- Li2PtO6H6 [#147]: r2SCAN+rVV10 conventional cell volume (Z = 1) 108.9 Å³, volume per atom 7.260 Å³
- V3NaK2F12 [#148]: r2SCAN+U cell volume (hexagonal axes) 824.6 Å³, number of atoms in the cell 54, volume per atom 15.27 Å³
- Ca2AsTe [C2/m]: r2SCAN volume of the unit cell 485.6 Å³, number of formula units Z 4, volume per atom 30.35 Å³
- Ga2AgSr8 [#8]: r2SCAN unit-cell volume (Z = 2) 935.7 Å³, volume per atom 42.53 Å³
- NiK2F5 [#65]: r2SCAN+U unit cell volume (Z = 2) 243.2 Å³
- ZnBe3O4 [#38]: PBE cell volume V 138.3 Å³, number of formula units Z 2
- Ag2MgSiSe4 [#121]: TM unit cell volume (Z = 2) 395.3 Å³
- AuNi [#129]: PET-OMat-S (machine-learned potential) unit cell volume (4 atoms) 57.32 Å³, volume per atom 14.33 Å³
- D019 Ti3In [P63/mmc]: optB86b-vdW unit cell volume (Z = 2) 141.6 Å³, volume per atom 17.70 Å³
- Co2PtPdO4 [#12]: PBE cell volume 168.4 Å³, number of formula units Z 2
- SnAuTlS3 [#11]: r2SCAN+rVV10 cell volume 304.6 Å³, number of formula units Z 2
- Mo4As7P [#156]: PBEsol cell volume V 217.7 Å³, number of formula units Z 1, volume per atom 18.14 Å³
- Ti2Si4C5 [#166]: rVV10 volume of the unit cell (hexagonal axes) 363.8 Å³, number of atoms in the cell 33, volume per atom 11.02 Å³
- Cd3PbSeTe3 [#25]: HSE06 unit cell volume (Z = 1) 292.2 Å³
- InSrLa2 [#123]: r2SCAN+SOC unit cell volume (Z = 1) 146.5 Å³
- Ga3InP4 [#156]: PBE conventional cell volume 177.8 Å³, number of formula units Z 1, volume per atom 22.22 Å³